According to r2SCAN meta-GGA, BaYPt (P4/nmm) has a net spin moment (with spin-orbit coupling) of 0.25 μB per formula unit.

At the r2SCAN meta-GGA level, Sb2(PO4)3 (R-3) shows a net spin moment (with spin-orbit coupling) of 1.00 μB per formula unit.